Simulation summary

At the r2SCAN with HSE06 band edges level, F at the O position in double perovskite barium indium niobate (remark: further charges may be stable) shows a (+/0) thermodynamic transition level above the valence band edge of 4.16 eV.

According to r2SCAN+rVV10, Bi2SbS4I in C2/m, no. 12 has a volume per atom of 26.4 Å³/atom.

According to hybrid DFT (HSE06), TlCa6La5Ga18O6S36 in P1, no. 1 has a theoretical density of 3.81 g/cm³.

At the r2SCAN+rVV10 level, Ca4TeSe3 in P2/c, no. 13 shows an electron effective mass at 5° from [101] of 0.39 m_e and an electron effective mass perpendicular to that direction of 0.40 m_e.

At the r2SCAN+U+rVV10 level, C8H13BaCoNO10 in P-1, no. 2 shows an n-type DOS effective mass of 6.2 m_e, an effective density of states for electrons at T = 300 K of 3.9e+20 cm⁻³, an energy separation to the next conduction band of the same spin of 0.06 eV, an absolute energy difference between the majority- and minority-spin conduction band edges of 0.47 eV, a mh* of 7.3 m_e and a hole density-of-states effective mass of 3.3 m_e.

At the r2SCAN+rVV10 with HSE06 band edges level, Tm at the Mo position in MoSeS (molybdenum sulfoselenide) in P-3m1, no. 164 (remark: further charges may be stable; 4f levels left out) shows an acceptor ionization energy (0/−) of 0.27 eV and a (0/−) thermodynamic transition level below the conduction band edge of 1.02 eV.

According to HSE12s, V3SnN in Pm-3m, no. 221 has a wavenumber of the lowest-lying optical phonon at the Brillouin zone centre (negative if imaginary) of 152.7 cm^-1.

At the r2SCAN + spin-orbit coupling level, Ba5Al2Se8 in Cmce shows an energy separation of the spin-split valence bands of 0.00 meV, a valence-band spin-splitting constant of 0.00 eV Å, a spin splitting ΔCB of 0.00 meV and a spin-splitting strength α in the conduction band of 0.00 eV Å.

According to DFT (r2SCAN), MgAl2O4 spinel in Fd-3m (-3% biaxial strain in the (110) plane) has a calculated band gap Eg of 6.36 eV.

At the DFT (r2SCAN) level, Ni5Cu3 in Cmmm, no. 65 shows a net spin moment of 0.35 μB/atom.

According to hybrid DFT (HSE06), Rb2Zn5Sb4 in Cmcm, no. 63 has a heat of formation of -0.31 eV/atom.

In experiments on NdCl3·6H2O (P2/c), the density is 2.282 g/cm³ (monoclinic). At the r2SCAN+rVV10 level, NdCl3·6H2O in P2/c (remark: 4f levels left out) shows an energy above the convex hull of 0.0 meV atom⁻¹ and a theoretical density of 2.42 g/cm³.

According to r2SCAN+rVV10 with HSE06 band edges, cubic indium phosphide (110) deposited on orthorhombic CaPtO3(110) has a VBO (InP relative to CaPtO3) of -0.307 eV and a CBO (InP relative to CaPtO3) of -2.03 eV.

At the HSE06 + spin-orbit coupling level, electrons in CdZn2O3 in Cc shows a Seebeck coefficient (1e+18 cm⁻³ doping, 300 K) of -295 μV/K, a Seebeck coefficient (1e+19 cm⁻³ doping, 300 K) of -123 μV/K and a Seebeck coefficient (1e+20 cm⁻³ doping, 300 K) of -33 μV/K.

At the DFT (PBEsol) level, Zr2Ta2NbCo in C2/m, no. 12 shows a reflectance at 589 nm of 65.87 %, a refractive index at a wavelength of 589 nm of 3.273, an imaginary refractive index (589 nm) of 4.483, a refractive index at a wavelength of 193 nm of 1.318 and an imaginary refractive index (193 nm) of 2.580.

At the DFT (r2SCAN) level, YAu3Al2 in Cmmm, no. 65 shows a product of resistivity and electron mean free path along the least favourable axis of 14.4 ×10⁻¹⁶ Ω m².